Task: estimate the r2SCAN result for CrInLa3S7 [P1] (temp. 300 K).
Answer: lattice contribution to the thermal conductivity parallel to a 0.84 W/(m·K), κL along b 0.62 W/(m·K) and κL along c 0.66 W/(m·K)

Q: What does r2SCAN+rVV10 give for C9H6Br3N [P-1]?
A: The ΔEf is 0.03 eV/atom.